Calculated properties

Within ab initio molecular dynamics (r²SCAN, at a learned potential's melting point), Er4AgAl12 (space group Im-3m) is found to have a ΔH_fus (AIMD) of 359 kJ/mol, a volume change on melting of 7.3 %, a V_solid at the calculated melting point Tm (ab initio MD) of 20.10 Å³/atom, a ρ_liq at the calculated Tm (AIMD) of 4.98 g/cm3 and an electronic DOS at EF of the melt from ab initio molecular dynamics at the calculated melting temperature of 0.48 per eV and atom.
Measurements on Zr5Ge3 (Mn5Si3 type, P63/mcm) find a density of 7.29 g/cm³ (x-ray density). Within DFT (r2SCAN), Zr5Ge3 (space group I4/mcm) is found to have a distance to the convex hull of 62 meV/atom, an atomization energy per atom of 5.82 eV atom⁻¹, an electronic DOS g(EF) of 0.89 per eV per atom, an unenhanced Sommerfeld coefficient γ of 16.72 mJ/(mol K²) and a volumetric mass density of 7.07 g/cm3.